DFT results

At the r²SCAN level, BaPd2Ga (P63/mmc, #194) shows a modulus of the palladium nuclear quadrupole coupling e²Qq/h of 141 MHz, a highest-frequency Pd NQR line of 42.3 MHz, a principal component of the electric field gradient at the gallium site of 9.55 ×10²¹ V/m², an EFG asymmetry parameter η at the Ga site of 0.00, a modulus of the gallium nuclear quadrupole coupling e²Qq/h of 39.5 MHz and a highest-frequency Ga NQR line of 19.7 MHz.

At the r²SCAN level, LaNiCuAs2 (I-4m2) shows a modulus of the nickel nuclear quadrupole coupling e²Qq/h of 5.50 MHz, a highest-frequency Ni NQR line of 2.75 MHz, a principal component of the electric field gradient at the copper site of 1.00 ×10²¹ V/m², an EFG asymmetry parameter η at the Cu site of 0.00, a modulus of the copper nuclear quadrupole coupling e²Qq/h of 5.31 MHz and a highest-frequency Cu NQR line of 2.65 MHz.

According to r2SCAN+rVV10, Tl3LaSb2Se6 (C2/m) has a modulus of the antimony nuclear quadrupole coupling e²Qq/h of 27.1 MHz and a highest-frequency Sb NQR line of 7.96 MHz.

According to r²SCAN, YAgZn (P63/mmc, #194) has a modulus of the zinc nuclear quadrupole coupling e²Qq/h of 27.4 MHz and a highest-frequency Zn NQR line of 8.22 MHz.

At the r²SCAN level, ScAu2Ge (Cmcm, #63) shows a modulus of the germanium nuclear quadrupole coupling e²Qq/h of 28.1 MHz and a highest-frequency Ge NQR line of 4.51 MHz.

According to r2SCAN+rVV10, TlCd2InCl8 (C2/m, #12) has a modulus of the indium nuclear quadrupole coupling e²Qq/h of 62.4 MHz and a highest-frequency In NQR line of 10.4 MHz.

At the r²SCAN level, ScPdAu (I4mm, #107) shows a modulus of the palladium nuclear quadrupole coupling e²Qq/h of 103 MHz and a highest-frequency Pd NQR line of 30.8 MHz.

According to r²SCAN, Ca3IrN3 (P63/m, #176) has a modulus of the nitrogen nuclear quadrupole coupling e²Qq/h of 2.37 MHz and a highest-frequency N NQR line of 1.87 MHz.

At the r2SCAN+rVV10 level, NaScIn2Br6 (R3) shows a modulus of the scandium nuclear quadrupole coupling e²Qq/h of 1.54 MHz and a highest-frequency Sc NQR line of 0.330 MHz.

At the r²SCAN level, metamunirite (NaVO3) shows a modulus of the vanadium nuclear quadrupole coupling e²Qq/h of 4.65 MHz and a highest-frequency V NQR line of 0.970 MHz.

At the r²SCAN level, ZrTi2InC (P4/mmm) shows a modulus of the titanium nuclear quadrupole coupling e²Qq/h of 69.7 MHz, a highest-frequency Ti NQR line of 14.8 MHz, a principal component of the electric field gradient at the indium site of 4.28 ×10²¹ V/m², an EFG asymmetry parameter η at the In site of 0.00, a modulus of the indium nuclear quadrupole coupling e²Qq/h of 79.9 MHz and a highest-frequency In NQR line of 13.3 MHz.

According to r2SCAN+U, MnV(P2O7)2 (P1, #1) has a modulus of the vanadium nuclear quadrupole coupling e²Qq/h of 1.76 MHz and a highest-frequency V NQR line of 0.360 MHz.